Ca2HfMoO6 (P21/c) | r²SCAN+U | formation enthalpy -3.19 eV/atom
SbBO$_4$ (I4$_1$/amd) | DFT-HSE06 | calculated min. direct gap 3.57 eV
ordered Hg$_{0.25}$Zn$_{0.75}$Te (I$\bar{4}$2m) | r²SCAN+rVV10 | density ρ 6.36 g cm⁻³ | decomposition energy (negative if stable) 5 meV per atom | cohesion energy 2.41 eV/atom
LuBN (Cmcm) | DFT-PBE | formation enthalpy -1.23 eV/atom
Y$_2$Au$_2$Cd (P4/mbm) | DFT-r2SCAN | magnetization M 0.00 Bohr magnetons per atom
ScSbSe2Te (R3m), sheet, 2 layers | DFT (LDA) | cleaving energy 0.64 J/m^2
Cr3Si-type V$_3$Au | DFT-PBEsol | average DOS within approximately ±0.2 eV of the Fermi level 1.762 states/eV per atom | VRH shear modulus G 76.16 GPa | isotropic Young's modulus in the Voigt–Reuss–Hill (VRH) scheme 204.1 GPa | C11 381.8 GPa | C12 127.1 GPa | C44 53.28 GPa
LaNi$_4$Cd (P6$_3$mc) | DFT-r2SCAN | density ρ 8.85 g cm⁻³ | decomposition energy (negative if stable) 75 meV per atom | cohesion energy 4.11 eV/atom | D(E$_F$) 0.73 per eV per atom
Eu$_2$CoH$_6$Cl (R$\bar{3}$m) | DFT-r2SCAN | formation enthalpy -0.83 eV/atom
monoclinic BiKO7P2 (P21/c) | DFT-r2SCAN | density ρ 4.11 g cm⁻³ | decomposition energy (negative if stable) 8 meV per atom | cohesion energy 4.95 eV/atom
zincblende gallium antimonide (F$\bar{4}$3m), Ge$_{Sb}$, 1 in 16 | DFT-PBEsol | lattice parameter a 6.083 Å | mean distance between the dopant and its 4 nearest neighbours 2.459 Å | atomic volume change ΔΩ/Ω$_0$ -1.405 %
LuBS$_3$ (R$\bar{3}$c) | HSE06@PBE | calculated lowest direct band-gap energy E$_{dir}$ 3.618 eV